Q: What does r2SCAN give for the (100) surface of Sr8PtSi2O14 in No. 5 (outermost layer O, subsurface O and Sr, from the bulk band edges)?
A: The surface electron affinity (EA) is 1.50 eV.

Task: estimate the r²SCAN+D3(BJ) result for the (001) surface of spodumene (LiAlSi2O6) (film thickness 4.9 Å).
Answer: surface electron affinity (EA) 2.99 eV

Task: estimate the r2SCAN result for the (110) surface of MgB4O7 in No. 63 (outermost layer BO, subsurface 3 O, from the bulk band edges).
Answer: surface electron affinity (EA) -0.69 eV

Q: What does HSE06 give for the (11-1) surface of alpha-NiMoO4 in No. 12 (outermost layer 3 O, subsurface Mo, from the bulk band edges)?
A: The surface electron affinity (EA) is 4.59 eV.

Q: What does HSE06 give for the (001) surface of NH4NaSO4·2H2O in No. 19 (outermost layer H, subsurface H and 2 O, from the bulk band edges)?
A: The surface electron affinity (EA) is 0.87 eV.

Q: What does HSE12 give for a (10-11) thin film of SrO (around 15 angstroms thick, outermost oxygen swapped out for selenium)?
A: The electron affinity (EA) is 5.14 eV.

Task: estimate the PBEsol result for the (100) surface of MgCd4Se5 in No. 82 (film thickness 4.8 Å).
Answer: surface electron affinity (EA) 4.37 eV

Task: estimate the HSE06 result for the (100) surface of Sc2GeS4 in No. 62 (outermost layer S, subsurface Ge, from the bulk band edges).
Answer: surface electron affinity (EA) 3.73 eV

Task: estimate the r²SCAN+U result for the (01-12) surface of ZrTiF6 in No. 166 (outermost layer F, subsurface ZrTiF4, from the bulk band edges).
Answer: surface electron affinity (EA) 2.85 eV

Task: estimate the HSE03 result for the (001) surface of foordite SnNb2O6 (film thickness 11.1 Å).
Answer: surface electron affinity (EA) 4.09 eV

Task: estimate the HSE06 result for the (311) surface of Y2ZnO4 in No. 12 (outermost layer ZnO (out of Y2ZnO4), subsurface Y2O3 (out of Y2ZnO4) and Y2ZnO4, from the bulk band edges).
Answer: surface electron affinity (EA) 2.01 eV

Task: estimate the HSE06 result for the (110) surface of Rb8Fe2O7 in No. 14 (outermost layer Rb, subsurface Rb, from the bulk band edges).
Answer: surface electron affinity (EA) -0.11 eV

Task: estimate the HSE06 result for the (10-10) surface of SrGaGeH in No. 156 (outermost layer Sr, subsurface Ge, from the bulk band edges).
Answer: surface electron affinity (EA) 1.27 eV

Task: estimate the HSE06 result for the (001) surface of Ba5Sb4 in No. 64 (outermost layer 2 Ba, subsurface Sb, from the bulk band edges).
Answer: surface electron affinity (EA) 1.67 eV

Q: What does HSE06 give for the (210) surface of Pb3SnTe4 in No. 221 (outermost layer a half-occupied layer of Pb2Te2, subsurface PbSnTe2, from the bulk band edges)?
A: The surface electron affinity (EA) is 3.79 eV.

Task: estimate the PBEsol result for the (010) surface of Cd3Zn2SeTe4 in Imm2 (4.4 Å film).
Answer: surface electron affinity (EA) 3.71 eV